First-principles data

formula & space group & method & volume per atom [Å³/atom] \\
\hline
orthorhombic AsO$_{4}$V & #65 & r2SCAN+U & 9.7 \\
orthorhombic Gd$_{2}$Mg$_{3}$Tl$_{3}$ & #65 & DFT (LDA) & 23.6 \\